FeAl2O4 (iron aluminate) (space group No. 227); PBE0; spin moment of Fe: 3.31 μB